La3Cu2Ag2 (C2/m); r2SCAN; PDOS(EF) of lanthanum 5d orbitals per eV per atom of La 1.02; PDOS(EF) of lanthanum 4f orbitals per eV per atom of La 0.099; PDOS(EF) of copper 3d orbitals per eV per atom of Cu 0.053; PDOS(EF) of silver 4d orbitals per eV per atom of Ag 0.037
Hf2S (P-3m1); r2SCAN; PDOS(EF) of hafnium 5d orbitals per eV per atom of Hf 0.33; PDOS(EF) of sulfur 3p orbitals per eV per atom of S 0.021
Rh2Sn (Pnma); r2SCAN; PDOS(EF) of rhodium 4d orbitals per eV per atom of Rh 0.73; PDOS(EF) of tin 5s orbitals per eV per atom of Sn 0.034; PDOS(EF) of tin 5p orbitals per eV per atom of Sn 0.10
ScNi2Cu (I4/mmm); r2SCAN; PDOS(EF) of scandium 3d orbitals per eV per atom of Sc 0.36; PDOS(EF) of nickel 3d orbitals per eV per atom of Ni 0.22; PDOS(EF) of copper 3d orbitals per eV per atom of Cu 0.062
Li2HgZnF8 (C2/m); r2SCAN; PDOS(EF) of mercury 5d orbitals per eV per atom of Hg 0.49; PDOS(EF) of zinc 3d orbitals per eV per atom of Zn 0.42; PDOS(EF) of fluorine 2p orbitals per eV per atom of F 0.25
FrTlH (R-3m); r2SCAN+rVV10; PDOS(EF) of thallium 6s orbitals per eV per atom of Tl 0.001; PDOS(EF) of thallium 6p orbitals per eV per atom of Tl 0.18; PDOS(EF) of hydrogen 1s orbitals per eV per atom of H 0.00
NbCo2Zn (P4/mmm); r2SCAN; PDOS(EF) of niobium 4d orbitals per eV per atom of Nb 0.71; PDOS(EF) of cobalt 3d orbitals per eV per atom of Co 0.45; PDOS(EF) of zinc 3d orbitals per eV per atom of Zn 0.010
Mg2Pd9Sb (P4/mmm); r2SCAN; PDOS(EF) of palladium 4d orbitals per eV per atom of Pd 0.86; PDOS(EF) of antimony 5s orbitals per eV per atom of Sb 0.086; PDOS(EF) of antimony 5p orbitals per eV per atom of Sb 0.35
Hf3Ti3NiSb2 (P-62m); r2SCAN; PDOS(EF) of hafnium 5d orbitals per eV per atom of Hf 0.73; PDOS(EF) of titanium 3d orbitals per eV per atom of Ti 0.93; PDOS(EF) of nickel 3d orbitals per eV per atom of Ni 0.50; PDOS(EF) of antimony 5s orbitals per eV per atom of Sb 0.007; PDOS(EF) of antimony 5p orbitals per eV per atom of Sb 0.050
Sr4La2Bi3O2 (I4/mmm); r2SCAN+rVV10; PDOS(EF) of strontium 4d orbitals per eV per atom of Sr 0.20; PDOS(EF) of lanthanum 5d orbitals per eV per atom of La 1.26; PDOS(EF) of lanthanum 4f orbitals per eV per atom of La 0.16; PDOS(EF) of bismuth 6s orbitals per eV per atom of Bi 0.003; PDOS(EF) of bismuth 6p orbitals per eV per atom of Bi 0.052; PDOS(EF) of oxygen 2p orbitals per eV per atom of O 0.050
Gd4Co3Ga16 (P4/mmm); r2SCAN; PDOS(EF) of gadolinium 5d orbitals per eV per atom of Gd 0.18; PDOS(EF) of gadolinium 4f orbitals per eV per atom of Gd 0.027; PDOS(EF) of cobalt 3d orbitals per eV per atom of Co 0.34; PDOS(EF) of gallium 4s orbitals per eV per atom of Ga 0.020; PDOS(EF) of gallium 4p orbitals per eV per atom of Ga 0.11
Y6InGa2 (Immm); r2SCAN; PDOS(EF) of yttrium 4d orbitals per eV per atom of Y 0.61; PDOS(EF) of indium 5s orbitals per eV per atom of In 0.012; PDOS(EF) of indium 5p orbitals per eV per atom of In 0.093; PDOS(EF) of gallium 4s orbitals per eV per atom of Ga 0.009; PDOS(EF) of gallium 4p orbitals per eV per atom of Ga 0.18
Co6Ni3Ir (P21/m); r2SCAN; PDOS(EF) of cobalt 3d orbitals per eV per atom of Co 0.58; PDOS(EF) of nickel 3d orbitals per eV per atom of Ni 0.49; PDOS(EF) of iridium 5d orbitals per eV per atom of Ir 0.41
Li13Sn5 (P-3m1); r2SCAN; PDOS(EF) of tin 5s orbitals per eV per atom of Sn 0.012; PDOS(EF) of tin 5p orbitals per eV per atom of Sn 0.50
SrMnGe3 (P63/mmc); r2SCAN; PDOS(EF) of strontium 4d orbitals per eV per atom of Sr 0.12; PDOS(EF) of manganese 3d orbitals per eV per atom of Mn 0.53; PDOS(EF) of germanium 4s orbitals per eV per atom of Ge 0.044; PDOS(EF) of germanium 4p orbitals per eV per atom of Ge 0.19
Ba2Pd2Al (C2/c); r2SCAN; PDOS(EF) of barium 5d orbitals per eV per atom of Ba 0.26; PDOS(EF) of palladium 4d orbitals per eV per atom of Pd 0.11; PDOS(EF) of aluminum 3p orbitals per eV per atom of Al 0.38
Ta5Ru6Al (Immm); r2SCAN; PDOS(EF) of tantalum 5d orbitals per eV per atom of Ta 0.65; PDOS(EF) of ruthenium 4d orbitals per eV per atom of Ru 0.58; PDOS(EF) of aluminum 3p orbitals per eV per atom of Al 0.23
Y3Au4Al7 (C2/m); r2SCAN; PDOS(EF) of yttrium 4d orbitals per eV per atom of Y 0.53; PDOS(EF) of gold 5d orbitals per eV per atom of Au 0.061; PDOS(EF) of aluminum 3p orbitals per eV per atom of Al 0.20
Y5Rh4In (P4/mmm); r2SCAN; PDOS(EF) of yttrium 4d orbitals per eV per atom of Y 0.33; PDOS(EF) of rhodium 4d orbitals per eV per atom of Rh 0.41; PDOS(EF) of indium 5s orbitals per eV per atom of In 0.036; PDOS(EF) of indium 5p orbitals per eV per atom of In 0.42
Sc2Zr3Sn4 (P21/c); r2SCAN; PDOS(EF) of scandium 3d orbitals per eV per atom of Sc 0.87; PDOS(EF) of zirconium 4d orbitals per eV per atom of Zr 1.06; PDOS(EF) of tin 5s orbitals per eV per atom of Sn 0.007; PDOS(EF) of tin 5p orbitals per eV per atom of Sn 0.099
Ni2Pd (Pnma); r2SCAN; PDOS(EF) of nickel 3d orbitals per eV per atom of Ni 1.13; PDOS(EF) of palladium 4d orbitals per eV per atom of Pd 0.56
La8SiBi3Te4 (R-3m); r2SCAN+rVV10; PDOS(EF) of lanthanum 5d orbitals per eV per atom of La 0.66; PDOS(EF) of lanthanum 4f orbitals per eV per atom of La 0.11; PDOS(EF) of silicon 3p orbitals per eV per atom of Si 0.11; PDOS(EF) of bismuth 6s orbitals per eV per atom of Bi 0.002; PDOS(EF) of bismuth 6p orbitals per eV per atom of Bi 0.095; PDOS(EF) of tellurium 5s orbitals per eV per atom of Te 0.003
La3Fe2Si4 (C2/m); r2SCAN; PDOS(EF) of lanthanum 5d orbitals per eV per atom of La 0.53; PDOS(EF) of lanthanum 4f orbitals per eV per atom of La 0.065; PDOS(EF) of iron 3d orbitals per eV per atom of Fe 0.53; PDOS(EF) of silicon 3p orbitals per eV per atom of Si 0.16
Sr2Ti2O5 (Pbam); r2SCAN+U; PDOS(EF) of strontium 4d orbitals per eV per atom of Sr 0.003; PDOS(EF) of titanium 3d orbitals per eV per atom of Ti 0.036; PDOS(EF) of oxygen 2p orbitals per eV per atom of O 0.003
MgNiPdZn (F-43m); r2SCAN; PDOS(EF) of nickel 3d orbitals per eV per atom of Ni 0.66; PDOS(EF) of palladium 4d orbitals per eV per atom of Pd 0.24; PDOS(EF) of zinc 3d orbitals per eV per atom of Zn 0.007
Ir2Zn (P-3m1); r2SCAN; PDOS(EF) of iridium 5d orbitals per eV per atom of Ir 0.86; PDOS(EF) of zinc 3d orbitals per eV per atom of Zn 0.033
MgAgInSn (Cm); r2SCAN; PDOS(EF) of silver 4d orbitals per eV per atom of Ag 0.047; PDOS(EF) of indium 5s orbitals per eV per atom of In 0.098; PDOS(EF) of indium 5p orbitals per eV per atom of In 0.43; PDOS(EF) of tin 5s orbitals per eV per atom of Sn 0.071; PDOS(EF) of tin 5p orbitals per eV per atom of Sn 0.33
Sr2AgAu3Sb4 (P-4m2); r2SCAN+rVV10; PDOS(EF) of strontium 4d orbitals per eV per atom of Sr 0.17; PDOS(EF) of silver 4d orbitals per eV per atom of Ag 0.074; PDOS(EF) of gold 5d orbitals per eV per atom of Au 0.11; PDOS(EF) of antimony 5s orbitals per eV per atom of Sb 0.039; PDOS(EF) of antimony 5p orbitals per eV per atom of Sb 0.44
Au4Zn8Ga (Pmm2); r2SCAN; PDOS(EF) of gold 5d orbitals per eV per atom of Au 0.073; PDOS(EF) of zinc 3d orbitals per eV per atom of Zn 0.005; PDOS(EF) of gallium 4s orbitals per eV per atom of Ga 0.11; PDOS(EF) of gallium 4p orbitals per eV per atom of Ga 0.30
Hf2Ni3Al5 (Cmc21); r2SCAN; PDOS(EF) of hafnium 5d orbitals per eV per atom of Hf 0.69; PDOS(EF) of nickel 3d orbitals per eV per atom of Ni 0.28; PDOS(EF) of aluminum 3p orbitals per eV per atom of Al 0.22
ScCoRuAl (F-43m); r2SCAN; PDOS(EF) of scandium 3d orbitals per eV per atom of Sc 0.65; PDOS(EF) of cobalt 3d orbitals per eV per atom of Co 0.98; PDOS(EF) of ruthenium 4d orbitals per eV per atom of Ru 0.85; PDOS(EF) of aluminum 3p orbitals per eV per atom of Al 0.71
SrMg2PtSi (I4mm); r2SCAN; PDOS(EF) of strontium 4d orbitals per eV per atom of Sr 0.40; PDOS(EF) of platinum 5d orbitals per eV per atom of Pt 0.19; PDOS(EF) of silicon 3p orbitals per eV per atom of Si 0.59